Computed values

Within r2SCAN with HSE06 band edges, an aluminum substitutional on silicon in gittinsite (CaO7Si2Zr) (at the allowed chemical potentials that minimize its formation energy) is found to have a formation energy (charge +1, Fermi level at VBM) of 2.69 eV, a formation energy (charge 0, Fermi level at VBM) of 2.35 eV and a formation energy (charge -1, Fermi level at VBM) of 3.59 eV.
AuCa6Pt [Amm2, #38] was studied in r2SCAN, where its Bader partial charge averaged over Ca sites equals 1.01 e, its Bader partial charge averaged over Pt sites equals -3.09 e and its Bader partial charge averaged over Au sites equals -2.96 e.